First-principles data

We ran r²SCAN on CdGeAsP in I212121 (at T = 600 K) and found that its lattice thermal conductivity within one 100 nm grain (a) is 1.9 W/(m K), its lattice thermal conductivity within one 100 nm grain (b) is 2.0 W/(m K) and its lattice thermal conductivity within one 100 nm grain (c) is 1.7 W/(m K).

We ran r²SCAN on SmBi2O4Cl in P4/mmm (at 300 K) and found that its lattice thermal conductivity within one 100 nm grain (a) is 6.7 W/(m K), its lattice thermal conductivity within one 100 nm grain (b) is 6.7 W/(m K) and its lattice thermal conductivity within one 100 nm grain (c) is 0.88 W/(m K).

We ran r2SCAN+U+rVV10 on alpha-vanadium(IV) oxide sulfate (at T = 600 K) and found that its lattice thermal conductivity within one 100 nm grain (a) is 6.5 W/(m K), its lattice thermal conductivity within one 100 nm grain (b) is 6.5 W/(m K) and its lattice thermal conductivity within one 100 nm grain (c) is 2.5 W/(m K).

When Ho(SeO3)F in P21/c (at T = 300 K) is calculated with r²SCAN, the lattice thermal conductivity within one 100 nm grain (a) is 2.6 W/(m K), the lattice thermal conductivity within one 100 nm grain (b) is 2.1 W/(m K) and the lattice thermal conductivity within one 100 nm grain (c) is 2.1 W/(m K).